monoclinic Ge₂N₂ICl (Pc) by rev-vdW-DF2 -> cell volume 266.5 Å³, number of formula units Z 2